DFT results

| Crystal | Symmetry | Method | Result |
|---|---|---|---|
| tetragonal BaCe2NiS5 | I4/mcm | DFT (r2SCAN) | electrons per atom (filled shells, Ba 5p) 6.0; band centre from the valence band top (filled shells, Ba 5p) -13.27 eV; electrons per atom (filled shells, Ce 5d) 1.8; electrons per atom (filled shells, Ce 4f) 1.2; band centre from the valence band top (filled shells, Ce 4f) -0.36 eV; electrons per atom (filled shells, Ni 3d) 8.5 |
| W3MoTe2Se6 | P3m1 | r²SCAN+rVV10 | electrons per atom (filled shells, W 5d) 5.1; band centre from the valence band top (filled shells, W 5d) -3.08 eV; electrons per atom (filled shells, Mo 4d) 5.2; band centre from the valence band top (filled shells, Mo 4d) -3.29 eV; electrons per atom (filled shells, Te 5s) 1.8; band centre from the valence band top (filled shells, Te 5s) -11.36 eV |
| triclinic BaAg2Te2 | P-1 | r²SCAN+rVV10 | electrons per atom (filled shells, Ag 4d) 9.9; band centre from the valence band top (filled shells, Ag 4d) -4.13 eV; electrons per atom (filled shells, Ba 5p) 6.0; band centre from the valence band top (filled shells, Ba 5p) -13.60 eV; electrons per atom (filled shells, Te 5s) 1.8; band centre from the valence band top (filled shells, Te 5s) -10.96 eV |
| tetragonal Sr2Pt4ZnSn3 | P-4m2 | DFT (r2SCAN) | electrons per atom (filled shells, Sn 5p) 3.0; band centre from the Fermi level (filled shells, Sn 5p) -3.31 eV |
| orthorhombic CsTiO(AsO4) | Pna21 | DFT (r2SCAN) | electrons per atom (filled shells, Cs 5p) 5.9; band centre from the valence band top (filled shells, Cs 5p) -5.61 eV; electrons per atom (filled shells, Ti 3d) 1.9; band centre from the valence band top (filled shells, Ti 3d) -2.64 eV; electrons per atom (filled shells, As 4s) 0.5; band centre from the valence band top (filled shells, As 4s) -8.17 eV |
| triclinic C21H17ClFN3O2 | P1 | r²SCAN+rVV10 | electrons per atom (filled shells, N 2p) 3.2; band centre from the valence band top (filled shells, N 2p) -4.65 eV; electrons per atom (filled shells, Cl 3p) 5.1; band centre from the valence band top (filled shells, Cl 3p) -3.04 eV; electrons per atom (filled shells, F 2p) 5.2; band centre from the valence band top (filled shells, F 2p) -5.89 eV |
| rhombohedral Ti3Ru4Zn | R-3m | DFT (r2SCAN) | electrons per atom (filled shells, Ti 3d) 2.8; band centre from the Fermi level (filled shells, Ti 3d) -2.32 eV; electrons per atom (filled shells, Ru 4d) 7.5; band centre from the Fermi level (filled shells, Ru 4d) -2.38 eV; electrons per atom (filled shells, Zn 3d) 9.9; band centre from the Fermi level (filled shells, Zn 3d) -6.89 eV |
| Sc4SiSe3 | P2/c | DFT (r2SCAN) | electrons per atom (filled shells, Sc 3d) 1.9; band centre from the Fermi level (filled shells, Sc 3d) -3.08 eV; electrons per atom (filled shells, Si 3p) 3.4; band centre from the Fermi level (filled shells, Si 3p) -2.33 eV; electrons per atom (filled shells, Se 4p) 4.8; band centre from the Fermi level (filled shells, Se 4p) -4.87 eV |
| monoclinic Ca2NiOsO6 | P21/c | r²SCAN+U | electrons per atom (filled shells, Ni 3d) 8.2; band centre from the Fermi level (filled shells, Ni 3d) -3.65 eV; electrons per atom (filled shells, Os 5d) 5.1; band centre from the Fermi level (filled shells, Os 5d) -5.41 eV; electrons per atom (filled shells, O 2p) 5.1; band centre from the Fermi level (filled shells, O 2p) -3.75 eV |
| rhombohedral nickel(II) telluride | R3m | DFT (r2SCAN) | electrons per atom (filled shells, Ni 3d) 8.9; band centre from the Fermi level (filled shells, Ni 3d) -2.22 eV; electrons per atom (filled shells, Te 5s) 1.8; band centre from the Fermi level (filled shells, Te 5s) -12.30 eV; electrons per atom (filled shells, Te 5p) 4.3; band centre from the Fermi level (filled shells, Te 5p) -4.20 eV |
| tetragonal Ba2Ga3Al4Ge | P-4m2 | DFT (r2SCAN) | electrons per atom (filled shells, Al 3p) 2.1; band centre from the Fermi level (filled shells, Al 3p) -3.56 eV; electrons per atom (filled shells, Ge 4s) 1.4; band centre from the Fermi level (filled shells, Ge 4s) -8.42 eV; electrons per atom (filled shells, Ge 4p) 3.0; band centre from the Fermi level (filled shells, Ge 4p) -3.25 eV |
| γ-magnesium orthosilicate | - | DFT (r2SCAN) | electrons per atom (filled shells, Si 3p) 0.9; band centre from the valence band top (filled shells, Si 3p) -3.92 eV; electrons per atom (filled shells, O 2p) 5.4; band centre from the valence band top (filled shells, O 2p) -2.15 eV |
| Tl2AgMnBr6 | C2/m | r²SCAN+U+rVV10 | electrons per atom (filled shells, Tl 6s) 2.0; band centre from the Fermi level (filled shells, Tl 6s) -3.78 eV; electrons per atom (filled shells, Tl 6p) 0.8; electrons per atom (filled shells, Ag 4d) 9.7; band centre from the Fermi level (filled shells, Ag 4d) -3.22 eV; electrons per atom (filled shells, Mn 3d) 5.2 |
| orthorhombic C6H4N2O7U | P212121 | r²SCAN+rVV10 | electrons per atom (filled shells, U 6d) 1.7; band centre from the valence band top (filled shells, U 6d) -3.42 eV; electrons per atom (filled shells, U 5f) 2.6; band centre from the valence band top (filled shells, U 5f) -1.61 eV; electrons per atom (filled shells, C 2p) 2.4; band centre from the valence band top (filled shells, C 2p) -5.43 eV |
| tetragonal Sc2WRu5Si2 | P4/mbm | DFT (r2SCAN) | electrons per atom (filled shells, Si 3p) 2.7; band centre from the Fermi level (filled shells, Si 3p) -4.93 eV |
| monoclinic Zr4PTe5 | C2/m | r²SCAN+rVV10 | electrons per atom (filled shells, Te 5p) 4.4; band centre from the Fermi level (filled shells, Te 5p) -2.78 eV |